r2SCAN meta-GGA run on orthorhombic Ti12AuGa3 [Pmmm] finished: electrons per atom (filled shells, Ga 4p) = 2.8, band centre from the Fermi level (filled shells, Ga 4p) = -2.52 eV
DFT (PBEsol) run on orthorhombic CoPt3Ni2 [Cmmm] (remark: without LO-TO splitting) finished: highest zone-center phonon = 256 cm-1
r2SCAN meta-GGA run on Ho5Ni2Sb [I4/mcm] finished: resistivity times mean free path along worst axis = 27.9 ×10⁻¹⁶ Ω m²
DFT (PBEsol) run on tetragonal BaIn2Se4 [I422] finished: bulk modulus = 28 GPa
DFT-LDA run on Sc2Cu2In [P4/mbm], (100) surface, 14.3 Å film finished: work function = 3.64 eV
AM05 run on orthorhombic V5FeRu2 [Cmmm] finished: density of states within about 0.4 eV of the Fermi level = 1.116 states/eV per atom
r2SCAN meta-GGA run on orthorhombic ordered Hf0.5Zr0.5AsSe [Imm2] finished: states at the Fermi level = 0.14 per eV per atom
optB86b-vdW run on tetragonal Co4Al3Ge [P4/mmm], biaxial ε∥ = -3%, (001) plane finished: magnetic moment = 0.08 μB/atom
r2SCAN meta-GGA run on tetragonal MnCo3Ga4 [P4/mmm] finished: magnetic moment = 0.27 μB/atom
r2SCAN+rVV10 run on orthorhombic Ba2ZnTeS5 [Cmc2_1] finished: field gradient Vzz (Zn) = 8.86 ×10²¹ V/m², field gradient's asymmetry (Zn) = 0.18, quadrupole coupling size (Zn) = 26.1 MHz, highest NQR line (Zn) = 7.79 MHz, field gradient Vzz (Te) = -12.3 ×10²¹ V/m², field gradient's asymmetry (Te) = 0.64
r2SCAN meta-GGA run on monoclinic Ga7BN8 [Cm] finished: switching barrier upper bound = 369 meV/atom, ideal switching field upper bound = 217 MV/cm, non-polar reference's energy above the crystal = 310 meV/atom
r2SCAN+rVV10 shifted to the HSE06 gap run on monoclinic Ba4AsH5 [C2/m] finished: calculated onset above band gap = 0.43 eV, onset of direct absorption at 10 per μm = 2.55 eV, direct absorption at 589 nm = 0.00 per μm, efficiency of an ideal solar cell 0.5 μm thick by direct absorption = 13.8 %
r2SCAN meta-GGA run on rhombohedral YHf2Co9 [R-3m] finished: plasma frequency = 2.75 eV, rms Fermi velocity = 1.92 ×10⁵ m/s, resistivity times mean free path = 16.8 ×10⁻¹⁶ Ω m², lowest plasma frequency = 2.70 eV, highest plasma frequency = 2.78 eV, resistivity times mean free path along best axis = 16.5 ×10⁻¹⁶ Ω m²
r2SCAN with HSE06 band edges run on monoclinic CaO2 [C2/c], point defect S_O (remark: further charges may be stable) finished: unpaired electrons (charge +1) = 1, unpaired electrons (charge 0) = 0.00
r2SCAN+rVV10 and HSE06 run on (O2)SnF5 [C2] finished: electronic permittivity = 2.57, ionic permittivity = 7.92, refractive index = 1.60, birefringence = 0.312, reflectance below the gap = 0.054, electronic polarisability = 8.87 Å³ per formula unit
r2SCAN meta-GGA run on cubic AcNiO3 [Pm-3m] finished: largest atomic moment = 1.04 μB, magnetisation = 0.20 T, size of the spin polarisation at Fermi level = 100 %, lead of parallel spins over the best other order = 9 meV per magnetic atom
HSE06 hybrid DFT run on RbLiTe [P4/nmm], Cs substituting for Rb, 1 in 16 finished: calculated widest gap near the Fermi level = 3.087 eV, calculated gap between filled and empty levels = 3.087 eV
r2SCAN+rVV10 run on orthorhombic CuGaTeSe [I2_12_12_1], temp. 300 K finished: lattice thermal conductivity (a) = 7.5 W/(m K), lattice thermal conductivity (b) = 7.8 W/(m K), lattice thermal conductivity (c) = 8.0 W/(m K)
r2SCAN+SOC run on orthorhombic Ag2SnTe3 [Cmc2_1], n-type carriers (remark: The undoped crystal's own electrons and holes change the coefficient by 10 μV/K or more up to 10¹⁹ per cm³ at 600 K and up to 10²⁰ at 900 K, and the second set's often at heavier doping and lower temperature too. Those values hang on the gap, and on giving electrons and holes the same relaxation time. r2SCAN usually makes a gap too narrow. HSE06 gives these bands a gap of 0.38 eV) finished: highest power factor over relaxation time (300 K) = 8.0 ×10¹⁰ W/(m K² s), highest power factor over relaxation time (600 K) = 19 ×10¹⁰ W/(m K² s), highest power factor over relaxation time (900 K) = 24 ×10¹⁰ W/(m K² s)
r2SCAN meta-GGA run on monoclinic AuGa5 [C2/m] finished: reflectance (450 nm) = 79 %, reflectance (550 nm) = 78 %, reflectance (633 nm) = 78 %, reflectance (650 nm) = 78 %
DFT (PBEsol) run on SiS2 [Pna21] finished: lowest optical phonon at the zone centre (negative if imaginary) = 87.61 cm⁻¹
r2SCAN meta-GGA run on Mg3HgS4 [P-43m], (210) surface, ending in half a plane of Mg over S finished: calculated gap at face = 1.95 eV
r2SCAN meta-GGA run on tetragonal La5SnGe2 [I4/mcm] finished: electrons per atom (filled shells, La 5d) = 2.1, band centre from the Fermi level (filled shells, La 5d) = -1.59 eV, electrons per atom (filled shells, La 4f) = 0.1, band centre from the Fermi level (filled shells, La 4f) = -1.17 eV, electrons per atom (filled shells, Sn 5s) = 1.4, band centre from the Fermi level (filled shells, Sn 5s) = -6.96 eV
DFT (PBEsol) run on hexagonal LiO [P63/mmc], +0.8% biaxial strain in the (10-10) plane finished: energy relative to the unstrained cell = 0.481 meV/atom, mean in-plane stress, positive in tension = 1.343 GPa